Computed values

Q: What does r2SCAN give for a neutral vacancy on the Sr sublattice in Ga2Sr4O7 (#14) (lattice site 4e, (x, y, z) = (0.09, 0.21, 0.99), at the Sr-rich chemical potential)?
A: The Δμ_tot is 0.0 μB.

Task: estimate the PBEsol result for a neutral Mg vacancy (6-fold site) in MgZnSnO4 (Cm) (28-atom cell).
Answer: net μ_spin per cell 1.998 μB and maximum atom-resolved spin moment 0.596 μB

Q: What does r2SCAN+rVV10 give for TaCu2RbSe4 (#40)?
A: The elastic modulus c44 is 14.8 GPa, the elastic modulus c55 is 12.1 GPa and the elastic modulus c66 is 4.2 GPa.

Q: What does r2SCAN+rVV10 give for ReLa4Br5 (#12)?
A: The principal EFG component Vzz at the Re site is 50.1 ×10²¹ V/m², the asymmetry parameter η of the Re EFG tensor is 0.80, the Re NQCC (absolute value) is 2349 MHz and the highest ν_NQR(Re) is 642 MHz.

Task: estimate the r2SCAN result for Y3O2F5 (Pnma).
Answer: mean atoms-in-molecules (AIM) charge on Y 2.33 e, mean atoms-in-molecules (AIM) charge on O -1.42 e and mean atoms-in-molecules (AIM) charge on F -0.83 e

Task: estimate the r2SCAN result for InAu3 (#221).
Answer: electron-phonon resistivity at 300 K 17.9 μΩ-cm

Task: estimate the r2SCAN+U result for the (111) surface of Ba4MnTaO8 (Cmmm) (ending in O over 2 Ba).
Answer: displacement of surface oxygen atoms away from the middle of the slab -0.04 angstrom

Q: What does r2SCAN give for TiCr2Te4 (#8)?
A: The DOS at EF is 0.35 per eV per atom.

Task: estimate the r2SCAN+rVV10 result for ThLaN2I (#11).
Answer: effective electron mass at 10° to the ab-plane normal 0.75 m0, me*[010] 0.80 m0 and conduction-band effective mass at 10° from the a axis 1.1 m0

Task: estimate the LDA result for Ge2Si7C (#160).
Answer: ΔHf 0.22 eV/atom

Q: What does r2SCAN give for Bi25GaO39 (P1)?
A: The energy above the convex hull is 3 meV/atom, the cohesion energy is 3.94 eV/atom, the density ρ is 9.16 g/cm³ and the SOC-corrected formation energy is -1.151 eV/atom.

Task: estimate the r2SCAN+rVV10 result for Bi3Pd4CaBa2 (#115).
Answer: Ca NQCC (absolute value) 3.38 MHz and highest ν_NQR(Ca) 0.723 MHz

Task: estimate the r2SCAN result for GaNi4La2Ge3 (#115).
Answer: unscreened Drude plasma frequency ħω_p 4.04 eV, minimum unscreened plasma energy over polarizations 3.01 eV, lowest plasmon energy 14.67 eV, plasmonic quality factor −ε1/ε2 at 633 nm 0.22, solar absorptance of an opaque sample 43 % and visible light transmission (VLT) through a 10 nm film 36 %

Q: What does r2SCAN with HSE06 band edges give for a Ti2AlC/InAs(001) Schottky contact (remark: this method failed a lab check: a barrier's change between two contacts on one III–V crystal; this method failed a lab check: a barrier's change between two nitrides or other such compounds on Si or Ge)?
A: The Schottky barrier to the conduction band is -0.626 eV and the Schottky barrier to the valence band is 0.875 eV.

Task: estimate the PBEsol result for FeNi (#166).
Answer: ΔHf 0.01 eV/atom

Q: What does HSE06+SOC give for electrons in As2Se2S (R3m)?
A: The thermoelectric power at 900 K and a carrier density of 1e+18 cm⁻³ is -541 uV/K, the thermoelectric power at 900 K and a carrier density of 1e+19 cm⁻³ is -433 uV/K, the thermoelectric power at 900 K and a carrier density of 1e+20 cm⁻³ is -254 uV/K and the thermoelectric power at 900 K and a carrier density of 1e+21 cm⁻³ is -135 uV/K.

Q: What does r2SCAN+rVV10 give for SnCrS2 (#11)?
A: The calculated Eg (with SOC) is 0.00 eV.

Task: estimate the r2SCAN result for InCuLa2Se5 (#36).
Answer: elastic modulus c44 23.6 GPa, elastic modulus c55 29.4 GPa and elastic modulus c66 31.0 GPa

Q: What does PET-OMat-S (machine-learned potential) give for Cd3MgSeSTe2 (#8)?
A: The ΔHf is -0.68 eV/atom.

Task: estimate the r2SCAN+rVV10 with HSE06 band edges result for a Se self-interstitial in ordered W0.5Mo0.5Se2 (#35) (defect formation energy minimized over growth conditions) (remark: further charges may be stable).
Answer: formation energy (charge 0, Fermi level at VBM) 3.23 eV, formation energy (charge -1, Fermi level at VBM) 4.78 eV and formation energy (charge -2, Fermi level at VBM) 7.14 eV

Q: What does Boltzmann equation in PET-OMat, on a structure that the potential relaxed and DFT didn't give for VPbBO4 (#62) (temperature: 300)?
A: The average lattice thermal conductivity at 300 K from the Boltzmann transport equation with a machine-learned potential is 3.37 W m-1 K-1, the lattice thermal conductivity along the most conductive direction at 300 K from the Boltzmann transport equation with a machine-learned potential is 3.78 W m-1 K-1, the lowest directional lattice thermal conductivity at 300 K from the Boltzmann transport equation with a machine-learning interatomic potential is 2.75 W m-1 K-1, the MLIP-based Boltzmann-transport lattice thermal conductivity anisotropy (highest/lowest direction) at 300 K is 1.37, the isotropic average of κl at 300 K in the absence of isotopic disorder (MLFF-based Boltzmann transport calculation) is 3.41 W m-1 K-1 and the MLIP-BTE average phonon linewidth normalized by frequency at 300 K is 2.05 %.

Task: estimate the r2SCAN with HSE06 band edges result for a N self-interstitial in Hf2N2S (#71).
Answer: N_unpaired (q = +3) 0.00, N_unpaired (q = +1) 0.00, N_unpaired (q = 0) 1, N_unpaired (q = -1) 0.00 and N_unpaired (q = -3) 0.00

Q: What does r2SCAN give for Al12AgY4 (#229)?
A: The reflectance at 450 nm is 64 %, the reflectance at 550 nm is 58 %, the reflectance at 633 nm is 60 % and the reflectance at 650 nm is 60 %.

Q: What does r2SCAN+rVV10 give for ordered Hg0.5Zn0.5Se (#62)?
A: The hole effective mass along the b axis is 0.14 m0, the hole eff. mass (a direction) is 1.3 m0 and the effective hole mass along the crystallographic c axis is 2.4 m0.

Task: estimate the DD-RSH-CAM result for HgMgC4N4S4 (#82) (same cell size and shape as CdHgC4N4S4).
Answer: calculated VBM–CBM gap 5.05 eV

Q: What does r2SCAN give for V2MgO5 (#63)?
A: The net spin moment is 0.25 μB/atom.

Q: What does r2SCAN give for WZrSi (#62)?
A: The σ_abs/V for a small spherical nanoparticle in water at λ = 400–700 nm is 12 μm²/μm³ and the σ_abs/V for a small spherical nanoparticle in water at λ = 700–1350 nm is 5.0 μm²/μm³.

Q: What does r2SCAN give for NbMgSc2 (#123)?
A: The λ_dip (reflectance) is 470 nm and the reflectance R(λ_dip) is 52 %.

Q: What does r2SCAN give for RhCoTiHf (#216)?
A: The Im ε_inter at ħω = 0.5 eV is 73, the Im ε_inter at ħω = 0.75 eV is 41, the Im ε_inter at ħω = 1 eV is 27, the Im ε_inter at ħω = 1.25 eV is 20, the Im ε_inter at ħω = 1.5 eV is 18 and the Im ε_inter at ħω = 2 eV is 18.

Q: What does r2SCAN give for InSbSe (#55)?
A: The ΔHf is -0.47 eV/atom.

Q: What does r2SCAN give for RuNiCaGe2 (#119)?
A: The average Bader volume per Ca atom is 13.3 Å³, the average Bader volume per Ni atom is 14.3 Å³, the average Bader volume per Ru atom is 19.6 Å³ and the average Bader volume per Ge atom is 19.2 Å³.

Q: What does r2SCAN give for AgCaAsO4 (#63)?
A: The K/G is 2.53, the P-wave velocity VP is 5.47 km s⁻¹, the transverse sound velocity is 2.78 km s⁻¹, the average speed of sound is 3.12 km s⁻¹, the Debye temperature (ΘD) is 386 K and the minimum lattice contribution to the thermal conductivity is 1.1 W m-1 K-1.